Computed values

DyTlS2 [#166] by r2SCAN and r2SCAN+rVV10 -> ε_inf 6.69, vibrational part of the static dielectric constant 15.2, refr. index 2.59, birefringence Δn 0.114, below-gap reflectance 0.196, αel 16.0 Å³ per formula unit
PdNi2Al3 [P4/mmm], (101) surface, 11.1 Å film by MACE-MPA-0 (machine-learned potential) -> γ_surf 1.90 J/m2
InBiTeS2 [#11], sulfur-site vacancy (VS), Wyck. 2e, frac. coords [0.9, 0.25, 0.57] by HSE06 (remark: further charges may be stable) -> trap level Et − Ev (2+/0) 1.22 eV, trap depth Ec − Et (2+/0) 0.39 eV
Y4NbN5 [I4] by r²SCAN -> reflectivity at 450 nm 20 %, reflectivity at 550 nm 12 %, reflectivity at 633 nm 14 %, reflectivity at 650 nm 15 %